Calculated properties

Ba₂ZnSe₃ (Pnma) by r2SCAN and r2SCAN+rVV10 -> largest ωLO among the polar modes 226 cm⁻¹
SrMn2CrF8 (Cmmm) by r2SCAN+U and HSE06 -> largest ωLO among the polar modes 529 cm⁻¹
CaF2-type UN₂ by r²SCAN -> largest ωLO among the polar modes 588 cm⁻¹
KNaNbOF₅ (Pna2₁) by r²SCAN -> largest ωLO among the polar modes 959 cm⁻¹
Sr₃BiP (Pnma) by r2SCAN and r2SCAN+rVV10 -> largest ωLO among the polar modes 281 cm⁻¹
Sr₃LaMnCrO₈ (Amm2) by r2SCAN+U and HSE06 -> largest ωLO among the polar modes 790 cm⁻¹
La₂Cu₂O₂TeSe (P4mm) by r²SCAN -> largest ωLO among the polar modes 526 cm⁻¹
Y(BH₄)₃ (Fm3̄c) by r²SCAN -> largest ωLO among the polar modes 2423 cm⁻¹